[r2SCAN+rVV10] Ba2RuZnN (P4/mmm): maximum ρλ over the transport axes = 21.4 ×10⁻¹⁶ Ω m²
[r2SCAN+rVV10] Pnma Sr2Si(100) on F-43m CdTe(110): work of interfacial separation = 1.18 J/m2, d_min (film–substrate) = 2.51 angstrom, interface dipole potential = -1.90 eV
[r2SCAN] Sc2MoC3 (Pbam): E_form = -0.5 eV atom⁻¹
[RPA+ on HSE06's orbitals] bulk 2H-tungsten disulfide, nitrogen hopping between interstitial positions, neutral, unpaired electrons: 1 (remark: The program warned of gap_may_close and lost_moment; this method missed its lab check): hopping barrier within the (0 0 1) plane = 2.89 eV
[r2SCAN with HSE06 band edges] Sr2Zn2O2SeS (No. 156), zinc vacancy, defect on 1c at 2/3, 1/3, 0.26, in the growth limit where it forms most readily: defect formation energy at mid-gap = 2.01 eV
[r2SCAN+rVV10 shifted to the HSE06 gap] barium praseodymium indium sulfide (Ba3PrInS6) (No. 167): long-wavelength index of refraction = 2.34, electronic contribution to the dielectric constant = 5.48, refractive index at a wavelength of 589 nm = 2.47, Δn(λ → ∞) = 0.094, birefringence value (Δn) at λ = 589 nm = 0.122, Abbe number (νd) = 14
[HSEsol] TiIr2O5 (Cc): cell volume per atom = 11 Å³ per atom
[r2SCAN] Y3Rh7As4 (C2/m): electron occupation of the 4p subshell per arsenic atom = 3.5, barycentre of the filled part of the As 4p band referenced to the Fermi energy = -4.76 eV